Computed values

Pt3RhBa2Ge4 in #115 by DFT (r2SCAN) (remark: elastically unstable) => density 10 g/cm³
Lu2Pb2O7 in Fd-3m, on the lattice of Lu2Sn2O7 by DFT (PBEsol) (remark: doubtful) => mean electronic relative permittivity 5.676, long-wavelength refractive index (mean over directions) 2.382
Rh6FeCr5 in #71 by DFT (r2SCAN) => resistivity times mean free path along worst axis 11.6 ×10⁻¹⁶ Ω m²
BiInSe2 in P21/m by r2SCAN+rVV10 => bulk modulus 28 GPa
C9H14ClNO4 in #2 by r2SCAN+rVV10 shifted to the HSE06 gap => refractive index at long wavelengths 1.69, electronic permittivity 2.84, refractive index at 589 nm 1.72, birefringence at long wavelengths 0.201, birefringence at 589 nm 0.226, Abbe number 33
Pd4Pt2La2B in #139 by TPSS => density of states within about 0.2 eV of the Fermi level 0.434 states/eV per atom
Pt3Pd2V3 in #71 by DFT (r2SCAN) => plasma frequency 3.08 eV, rms Fermi velocity 2.41 ×10⁵ m/s, resistivity times mean free path 13.6 ×10⁻¹⁶ Ω m², lowest plasma frequency 2.17 eV, highest plasma frequency 3.60 eV, resistivity times mean free path along best axis 10.2 ×10⁻¹⁶ Ω m²
La4SiPSe2 in #10 by r2SCAN+rVV10 => shear modulus 41.2 GPa, Young's modulus 104 GPa, Poisson ratio 0.26, density 5.58 g/cm³, hydrostatic bulk modulus 70.4 GPa, universal anisotropy index 1.2
YNi4ZnSn2 in R-3m by DFT (r2SCAN) => absorption of a small sphere in water (400 to 700 nm) 26 μm²/μm³, absorption of a small sphere in water (700 to 1350 nm) 6.0 μm²/μm³
W2CuTmO8 in #13 by DFT (r2SCAN) => isochoric specific heat at 298 K 0.311 J/(g K)
a-AlScO3/GaN gate stack by r2SCAN with hybrid band edges (remark: a learned potential made the glass) => hole barrier 1.25 eV
PtPdRuTi in #47 by hybrid DFT (HSE06) (remark: doubtful: it includes the strain energy of another functional's geometry) => formation energy -0.66 eV/atom